First-principles data

MgCrO4 [C2/m] was studied in DFT-r2SCAN, where its hole effective mass along the b axis equals 3.2 mₑ, its m* of holes at 2° from the a-axis equals 9.7 mₑ and its effective hole mass along a direction tilted 2° from the normal to the a–b plane equals 31 mₑ.
Within DFT-r2SCAN, Cd2Si2PSbAs2 [C2] (-1% [010] uniaxial strain) (remark: without LO-TO splitting) is found to have an ω_max(Γ) of 447 cm^-1.
Ta2Sr3O8 [C2/c] (temperature: 300 K) was studied in DFT-r2SCAN, where its a-axis lattice thermal conductivity equals 4.0 W/(m K), its phonon thermal conductivity along b equals 3.6 W/(m K) and its c-axis lattice thermal conductivity equals 4.4 W/(m K).
ScSiTe3 [P-31m] (temperature: 300 K) was studied in r²SCAN+rVV10, where its frequency at 50% cumulative lattice thermal conductivity equals 38 cm^-1 and its frequency at 90% cumulative lattice thermal conductivity equals 70 cm^-1.
Within r²SCAN+U+rVV10, CrSrCs2Cl6 [I4/mmm] is found to have an E(VB) − E(VB−1) in the spin channel of the valence-band maximum of 1.07 eV.
Ti vacancy in Ti2Pt2SnSi [Pm] (site 1b at 0.63 0.5 0.88) was studied in DFT-HSE06, where its (2+/+) CTL above the VBM equals 0.29 eV, its (2+/+) CTL below the CBM equals 1.14 eV, its (+/0) CTL above the VBM equals 0.36 eV, its (+/0) CTL below the CBM equals 1.07 eV, its (0/−) CTL above the VBM equals 0.45 eV and its (0/−) CTL below the CBM equals 0.98 eV.
Within r²SCAN+rVV10, La2AsP [P4/mmm] is found to have a shear modulus of 46.6 GPa, a tensile modulus of 116 GPa, a transverse contraction ratio of 0.24, a mass density of 5.57 g cm⁻³, a bulk modulus of 74.8 GPa and an A^U of 0.70.
Within DFT-HSE06, Lu2BaS4 [Pnma] is found to have a calculated bandgap energy of 2.59 eV.
BaSnS3 [P21/c] was studied in DFT-HSE06, where its calculated bandgap energy equals 3.15 eV.
Within Boltzmann equation in PET-MAD, on a structure that the potential relaxed and DFT didn't, with Au's mass set to 107.9, In2AuLiTe4 [I-4] (temperature: 300, mass of: Au, mass: 107.9) is found to have a phonon ⟨Γ/ω⟩ at room temperature (MLIP, BTE, modified mass for one element) of 28.12 %.
AlIrU [P-62m] was studied in DFT-r2SCAN, where its formation enthalpy equals -0.81 eV per atom.
SnCuO3 [Pnma] was studied in DFT-r2SCAN, where its net spin moment equals 0.20 μ_B/atom.